When Ti3VCN in Imm2, orthorhombic is calculated with DFT-r2SCAN, the softest optical mode frequency at q = 0 (negative if unstable) is 203.4 cm-1.

When Hf2MnRh in P4/mmm, tetragonal (uniaxial [110] strain of +1.6%, laterally clamped) is calculated with SevenNet-l3i5 (machine-learned potential), the softest optical mode frequency at q = 0 (negative if unstable) is 27.82 cm-1.